- Zn5In in P4/mmm: r2SCAN meta-GGA (remark: elastically unstable) calculated density 7.48 g/cm3
- Nb7Co6 in R-3m, +2% uniaxial strain along [1-100], other dimensions held: DFT (PBEsol) D(E) averaged from about 0.4 eV below to about 0.4 eV above EF 1.096 states/eV per atom, strain energy 5.773 meV atom⁻¹, axial stress under uniaxial loading (tensile positive) 7.352 GPa
- PrFeGe2O7 in P21/c: r2SCAN+U B0 140 GPa
- Pb2NbO2(SeO3)2Cl in P21: r2SCAN meta-GGA largest component of the Pockels tensor 7.32 pm/V, largest EO figure of merit n³r 72.3 pm/V, largest n³r divided by the dielectric constant along the field 2.50 pm/V